Q: What does r²SCAN + spin-orbit coupling give for Ba6SnNb4O18 (R-3m)?
A: The spin splitting ΔEVB is 0.00 meV, the valence-band linear Rashba/Dresselhaus spin-splitting coefficient is 0.00 eV Å, the conduction-band spin splitting Δc is 0.00 meV and the coefficient α of the linear-in-k spin splitting in the conduction band is 0.00 eV Å.

Task: estimate the r²SCAN result for LaMoO4F (P21/c).
Answer: bulk modulus divided by modulus of rigidity 2.70, longitudinal sound velocity 4.73 km s⁻¹, shear sound velocity 2.35 km s⁻¹, average elastic wave velocity vm 2.64 km s⁻¹, θD 312 K and κ_min 0.83 W/mK

Task: estimate the r²SCAN with HSE06 band edges result for interstitial O in TeO3 (R-3c) (in equilibrium with the phases into which the crystal would decompose).
Answer: defect formation energy at the valence band maximum (q = +1) 1.32 eV and defect formation energy at the valence band maximum (q = 0) 3.87 eV

Task: estimate the HSE06 + spin-orbit coupling result for negative charge carriers (e⁻) in Mg2PdO4 (Cmmm).
Answer: thermopower at 300 K for a doping level of 1e+18 cm⁻³ -534 μV/K, thermopower at 300 K for a doping level of 1e+19 cm⁻³ -344 μV/K, thermopower at 300 K for a doping level of 1e+20 cm⁻³ -194 μV/K and thermopower at 300 K for a doping level of 1e+21 cm⁻³ -77 μV/K

Q: What does r²SCAN give for the (100) surface plane of YbSn (P4/mmm) (terminated by a half layer of Sn, with Yb beneath)?
A: The mean in-plane tensile surface stress is -0.5 N/m.

Q: What does r²SCAN+rVV10 shifted to the HSE06 gap give for Li2(N2H4)(BH4)2 (P212121)?
A: The threshold energy for direct absorption of 1 per micrometer is 7.84 eV, the theoretical onset–gap separation (E_onset − E_gap) is 0.10 eV, the threshold energy for direct absorption of 10 per micrometer is 8.12 eV, the α at 589 nm (direct transitions only) is 0.00 per μm and the ideal solar cell efficiency for a 0.5 μm thick absorber with direct absorption only is 0.0 %.

Task: estimate the r²SCAN result for NaCa3Bi2N4 (Pmmm).
Answer: maximum magnetic moment on an individual atom 0.12 μ_B, magnetic polarization J 0.00 T, Fermi-level spin polarization magnitude 0.00 % and energy by which FM order is favored over the best competing order -6 meV per magnetic atom

Task: estimate the r²SCAN result for Y2Pd3AuSn4 (P-4m2) (remark: metallic, and in good metals electrons carry most of the heat).
Answer: longitudinal sound velocity 3.77 km s⁻¹, shear sound velocity 1.46 km s⁻¹, average elastic wave velocity vm 1.65 km s⁻¹, θD 176 K and κ_min 0.47 W/mK